| formula | symmetry | case | functional | remark | defect formation energy E^f for a mid-gap Fermi level [eV] |
|---|---|---|---|---|---|
| Sb2AsS2 | C2/m | F substituting for S (F_{S}), site 4i at 0.4 0 0.07, in the growth that favours it most | r2SCAN+rVV10 with HSE06 band edges | further charges may be stable | 0.46 |
| Cu2HfTe2S | C2/m | S vacancy, in the growth that favours it most | r2SCAN with HSE06 band edges | - | 2.29 |
| Ba2Sn3O8 | C2/m | H interstitial defect (H_{i}), in the growth that favours it most | r2SCAN with HSE06 band edges | further charges may be stable | -0.03 |
| Ba3Zr2O7 | I4/mmm | O vacancy defect (Vac_{O}), site 2b at 0 0 0.5, in the growth that favours it most | r2SCAN with HSE06 band edges | further charges may be stable | -1.90 |